cesium nonachlorodibismuthate (Cs3Bi2Cl9) (P-3m1) was studied in r2SCAN+rVV10 shifted to the HSE06 gap, where its long-wavelength refractive index equals 1.91, its high-frequency dielectric constant equals 3.65, its refractive index at a wavelength of 589 nm equals 1.98, its long-wavelength birefringence equals 0.003, its optical birefringence at 589 nm equals 0.004 and its ν_d equals 17.
La4Pd2O (I4/mmm) was studied in r2SCAN, where its average La Bader charge equals 1.33 e, its average Pd Bader charge equals -1.93 e and its average O Bader charge equals -1.44 e.
Within r2SCAN+SOC, Ti2FePdPt2Al2 (P-4m2) is found to have a magnetocrystalline anisotropy constant of -0.36 MJ/m³ and a magnetocrystalline anisotropy energy of -0.26 meV per magnetic atom.
Na2Sc(CO3)(PO4) (P2_1/m) was studied in PBE0, where its calculated direct gap E_g^dir equals 7.49 eV, its density ρ equals 2.54 g cm⁻³ and its E_compound − E_competing phases equals 9 meV/atom.
Within r2SCAN+U, Cs2LiCr3F12 (R-3m) is found to have an elastic stiffness C11 of 114 GPa, an elastic stiffness C12 of 37.8 GPa, an elastic stiffness C13 of 21.2 GPa, an elastic stiffness C33 of 78.4 GPa, an elastic stiffness C44 of 19.2 GPa and an elastic stiffness C14 of -4.6 GPa.
ZrNi4P2 (P42/mnm) was studied in r2SCAN, where its volume per atom equals 12.0 A^3/atom.
Sr_Hf-Y_Hf in ordered Hf0.5Zr0.5O2 (Pc) (ordered alloy phase) was studied in PBE0, where its association energy for (Sr_Hf–Y_Hf) (q = -1) formed from Sr_Hf (q = 0) + Y_Hf (q = -1) (energy released on pairing) equals 0.18 eV and its association energy for (Sr_Hf–Y_Hf) (q = -3) formed from Sr_Hf (q = -2) + Y_Hf (q = -1) (energy released on pairing) equals -0.36 eV.
Ba2As (I4/mmm) was studied in r2SCAN+rVV10, where its formation enthalpy equals -1.08 eV/atom.
Within HSE06, ScNbN2 (P6_3/mmc) is found to have a calculated direct gap E_g^dir of 0.43 eV, a calculated E_gap with SO coupling of 0.37 eV and a calculated E_g^dir (with SOC) of 0.37 eV.
Within r2SCAN+rVV10 with HSE06 band edges, the 2D heterostructure WSeS/PtTeSe is found to have a conduction band discontinuity ΔE_c (positive if higher in WSeS) of 0.515 eV.
Sr2ZnO3 (Pnma) was studied in HSE06, where its lowest Γ-point phonon frequency excluding acoustic modes (imaginary reported as negative) equals 56.45 cm^-1.
Within r2SCAN, CaLaAgIn (F-43m) is found to have a PDOS(E_F) of calcium 3d orbitals per eV per atom of Ca of 0.42, a PDOS(E_F) of lanthanum 5d orbitals per eV per atom of La of 0.81, a PDOS(E_F) of lanthanum 4f orbitals per eV per atom of La of 0.12, a PDOS(E_F) of silver 4d orbitals per eV per atom of Ag of 0.070, a PDOS(E_F) of indium 5s orbitals per eV per atom of In of 0.024 and a PDOS(E_F) of indium 5p orbitals per eV per atom of In of 0.98.
Fr2KTmCl6 (Fm-3m) was studied in r2SCAN+rVV10, where its DOS effective mass m_d* of the conduction band equals 0.38 mₑ, its 300 K effective density of conduction-band states N_C equals 5.9e+18 cm⁻³, its splitting between the lowest and second-lowest conduction bands equals 0.18 eV, its hole mass equals 3.2 mₑ, its hole density-of-states effective mass equals 11 mₑ and its effective valence band density of states (300 K) equals 9.4e+20 cm⁻³.
Hole transport in cesium bromate (CsBrO3) (R3m) was studied in r2SCAN+SOC, where its thermopower S with 1e+18 carriers/cm³ at room temperature equals 628 μV/K, its thermopower S with 1e+19 carriers/cm³ at room temperature equals 430 μV/K, its thermopower S with 1e+20 carriers/cm³ at room temperature equals 240 μV/K and its thermopower S with 1e+21 carriers/cm³ at room temperature equals 98 μV/K.
Within r2SCAN+U, NbV3O8 (Cm) is found to have a formation enthalpy of -2.62 eV/atom.
Tl2Ag2NpS4 (C2/m) was studied in r2SCAN shifted to the HSE06 gap, where its long-wavelength refractive index equals 2.74, its high-frequency dielectric constant equals 7.53, its refractive index at a wavelength of 589 nm equals 3.23, its long-wavelength birefringence equals 0.137, its optical birefringence at 589 nm equals 0.436 and its photon energy at which the direct absorption coefficient reaches 1 μm⁻¹ equals 2.06 eV.
ordered Mg0.5Zn0.5S (P3m1) was studied in r2SCAN, where its m_h (∥ ab) equals 1.1 mₑ and its hole effective mass along c equals 3.0 mₑ.
Within r2SCAN, LaAuZnAl2 (I-4m2) is found to have an electronic density of states N(E_F) with SO coupling of 0.36 per eV per atom.
Within r2SCAN+U, RbCeSi2O6 (C2/c) is found to have a volume per atom of 14.5 A^3/atom.
Within r2SCAN+rVV10, Ba2InGa2Sb4 (C2/m) is found to have an elastic stiffness C46 of 7.8 GPa.
RbKBeI4 (P21/m) was studied in r2SCAN+SOC, where its hole-band spin splitting equals 0.00 meV, its coefficient α of the SOC-induced valence-band spin splitting equals 0.00 eV Å, its conduction band spin-splitting energy equals 0.00 meV and its SOC-induced spin-splitting parameter α (conduction band) equals 0.00 eV Å.
Within r2SCAN+U, SrZnCoF6 (P-31c) is found to have an elastic stiffness C11 of 116 GPa, an elastic stiffness C12 of 66.9 GPa, an elastic stiffness C13 of 60.5 GPa, an elastic stiffness C33 of 84.0 GPa, an elastic stiffness C44 of 38.8 GPa and an elastic stiffness C15 of 12.3 GPa.
Within r2SCAN, IrZn15 (P-6m2) is found to have an ω_p of 5.83 eV, a r.m.s. Fermi speed of 9.36 ×10⁵ m/s, an interconnect figure of merit ρλ of 14.3 ×10⁻¹⁶ Ω m², a plasma frequency along the direction where it is lowest of 5.82 eV, a largest principal value of ω_p of 5.84 eV and a ρλ product along the best axis of 13.8 ×10⁻¹⁶ Ω m².
ScBr2Cl (Immm) was studied in evGW0 from r2SCAN, where its evGW0 direct band gap equals 5.61 eV.
Li4Y3NpSe8 (R-3m) was studied in r2SCAN, where its average electron effective mass equals 0.52 mₑ.
SrPt(SO4)2 (C2/m) was studied in r2SCAN, where its calculated direct gap E_g^dir equals 2.30 eV and its calculated E_gap with SO coupling equals 2.22 eV.
Within r2SCAN, BaB2Se4 (I4/m) is found to have a band-gap shift per unit pressure of -31.6 meV/GPa, a calculated band-gap deformation potential dE_g/d ln V of 0.84 eV, a calculated dE_g^dir/d ln V of 1.35 eV and a bulk modulus of 26.7 GPa.
the cubic BAs(110)/cubic BeS(110) interface was studied in r2SCAN+rVV10 with HSE06 band edges, where its valence band discontinuity ΔE_v (positive if higher in BAs) equals 2.56 eV.
Within r2SCAN+rVV10 with HSE06 band edges, the Pt3Sn(111)/tetragonal zirconia-structured ZrO2(101) interface is found to have an n-type barrier height of 2.19 eV.
MnZrO3 (R3c) (+1.5% isotropic strain within the (0001) plane) was studied in PET-OMat-S (machine-learned potential), where its volume per atom equals 12.7 A^3/atom.
Within r2SCAN+rVV10, Cu2HgSiTe3Se (Cm) is found to have an electron effective mass along the b axis of 0.12 mₑ, an electron effective mass along [100] of 0.13 mₑ and a conduction-band effective mass normal to the (001) plane of 0.30 mₑ.
HfMo3V2N6 (P3m1) was studied in HSE06, where its average DOS within approximately ±0.4 eV of the Fermi level equals 0.282 states/eV per atom.